First-principles data

Q: What does r2SCAN meta-GGA give for a randomly substituted solid solution of ScxBi1−xVO4 (x = 0.125) (space group I41/amd)?
A: The mixing energy is 8.7 meV/atom, the interaction parameter is 0.476 eV per shared site, the density is 6.00 g/cm³ and the volume above Vegard's law is 0.1 %.

Task: estimate the r2SCAN+rVV10 result for orthorhombic Y3Ge5(011)/CsCl-type PrMg(100).
Answer: work of separation 2.65 J/m², shortest distance across 3.00 Å and contact potential 1.89 eV